Within r²SCAN+U, La₂WO₆ (P3̄) is found to have a cell volume of 369.1 Å³ and a number of formula units Z of 3.
SiC (P-6m2) was studied in r²SCAN, where its cell volume V equals 17.98 Å³ and its number of atoms in the cell equals 2.